HSE06 predicts that CrB-type YGe has a density of states within about 0.4 eV of the Fermi energy of 0.401 states/eV per atom.